1. Ti$_{2}$AlC(0001)/WSe$_{2}$(0001): r2SCAN+rVV10 minimum distance across the interface d$_{min}$ 2.53 Å, interface dipole Δ 0.44 eV
2. P6/mmm YSi2(10-11) on R-3m Bi2Te3(0001): r2SCAN+rVV10 minimum distance across the interface d$_{min}$ 3.07 Å
3. Pnma ZrPtGe(001) on F-43m SiC(110): r2SCAN+rVV10 minimum distance across the interface d$_{min}$ 2.05 Å, interface dipole Δ -0.60 eV
4. Bi$_{2}$Ru$_{2}$O$_{7}$(110)/Sr$_{3}$BiN(110): r2SCAN+rVV10 minimum distance across the interface d$_{min}$ 2.42 Å
5. TiN(100)/PbCl$_{2}$(100): r2SCAN+rVV10 minimum distance across the interface d$_{min}$ 2.60 Å, interface dipole Δ -1.56 eV
6. Ir$_{3}$Si$_{4}$(100)/Sb$_{2}$S$_{3}$(100): r2SCAN+rVV10 minimum distance across the interface d$_{min}$ 2.18 Å, interface dipole Δ 0.23 eV
7. P63/mmc Ti2AlN(0001) on P-3m1 HfS2(0001): r2SCAN+rVV10 minimum distance across the interface d$_{min}$ 2.31 Å, interface dipole Δ -0.26 eV
8. P-62m TaN(11-20) on P63/mmc PtSn(10-11): r2SCAN+rVV10 minimum distance across the interface d$_{min}$ 2.11 Å
9. Pm-3n V3Si(100) on P42/mnm NiF2(100): r2SCAN+rVV10 minimum distance across the interface d$_{min}$ 1.94 Å, interface dipole Δ -1.87 eV
10. NiSi$_{2}$(110)/ZnO(11$\bar{2}$0), coincidence cell 3: r2SCAN+rVV10 minimum distance across the interface d$_{min}$ 1.75 Å, interface dipole Δ 0.225 eV
11. WO$_{3}$(001)/GaP(100): r2SCAN+rVV10 minimum distance across the interface d$_{min}$ 1.88 Å, interface dipole Δ 0.111 eV
12. R-3m Sb2Te3(0001) on P63/mmc SrIn2P2(0001): r2SCAN+rVV10 minimum distance across the interface d$_{min}$ 3.24 Å, interface dipole Δ 0.01 eV
13. Fm-3m Pd(110) on I-42d ZnSnAs2(110): r2SCAN+rVV10 minimum distance across the interface d$_{min}$ 2.43 Å, interface dipole Δ 0.0716 eV
14. TiRe(111)/Sn$_{2}$S$_{3}$(001): r2SCAN+rVV10 minimum distance across the interface d$_{min}$ 2.29 Å, interface dipole Δ -0.29 eV
15. Fd-3m MgAl2O4(100) on Fd-3m Si(110), fit 3: r2SCAN+rVV10 minimum distance across the interface d$_{min}$ 1.68 Å
16. rhombohedral LaAlO$_{3}$(01$\bar{1}$2)/Na$_{2}$S$_{5}$(001), coincidence cell 3: r2SCAN+rVV10 minimum distance across the interface d$_{min}$ 1.62 Å
17. CaF$_{2}$(110)/InPO$_{4}$(001): r2SCAN+rVV10 minimum distance across the interface d$_{min}$ 2.07 Å, interface dipole Δ -1.64 eV
18. Ir$_{2}$P(100)/TbN(100): r2SCAN+rVV10 minimum distance across the interface d$_{min}$ 2.19 Å, interface dipole Δ 2.09 eV
19. Pd(110)/cubic LaAlO$_{3}$(110): r2SCAN+rVV10 minimum distance across the interface d$_{min}$ 1.99 Å, interface dipole Δ 0.431 eV
20. P-62m TaN(11-20) on I-43m Ca4Al6O13(100): r2SCAN+rVV10 minimum distance across the interface d$_{min}$ 1.82 Å
21. R-3c Zr3O(10-11) on I-42d CaGeN2(001): r2SCAN+rVV10 minimum distance across the interface d$_{min}$ 1.99 Å, interface dipole Δ 0.77 eV
22. ErSb(100)/RbO(001): r2SCAN+rVV10 minimum distance across the interface d$_{min}$ 3.74 Å, interface dipole Δ 2.82 eV
23. P-3m1 PtSe2(0001) on Pnma YScO3(110): r2SCAN+rVV10 minimum distance across the interface d$_{min}$ 2.84 Å, interface dipole Δ 0.356 eV
24. ZrTe(10$\bar{1}$0)/CuInS$_{2}$(110): r2SCAN+rVV10 minimum distance across the interface d$_{min}$ 3.01 Å, interface dipole Δ -0.47 eV
25. Pm-3n W(110) on Ia-3 Lu2O3(110): r2SCAN+rVV10 minimum distance across the interface d$_{min}$ 2.00 Å, interface dipole Δ 1.93 eV
26. Ti$_{6}$O(10$\bar{1}$0)/ZnO(10$\bar{1}$0): r2SCAN+rVV10 minimum distance across the interface d$_{min}$ 1.89 Å, interface dipole Δ -0.86 eV
27. TiAl(110)/Y$_{3}$Al$_{5}$O$_{12}$(100): r2SCAN+rVV10 minimum distance across the interface d$_{min}$ 1.85 Å, interface dipole Δ 1.46 eV
28. Fm-3m LuS(100) on P4/nmm TmOI(001): r2SCAN+rVV10 minimum distance across the interface d$_{min}$ 3.22 Å, interface dipole Δ -0.20 eV
29. SrBi$_{2}$Ta$_{2}$O$_{9}$(100)/Cu$_{3}$TaSe$_{4}$(100): r2SCAN+rVV10 minimum distance across the interface d$_{min}$ 1.85 Å
30. Mo$_{2}$GaC(0001)/Zn$_{2}$SnO$_{4}$(101) [spinel (111)]: r2SCAN+rVV10 minimum distance across the interface d$_{min}$ 2.20 Å, interface dipole Δ 0.61 eV
31. WC(11$\bar{2}$0)/MoSe$_{2}$(0001): r2SCAN+rVV10 minimum distance across the interface d$_{min}$ 2.62 Å, interface dipole Δ 0.33 eV
32. ScPd$_{3}$(100)/SrZn$_{2}$P$_{2}$(10$\bar{1}$1): r2SCAN+rVV10 minimum distance across the interface d$_{min}$ 2.45 Å, interface dipole Δ 1.17 eV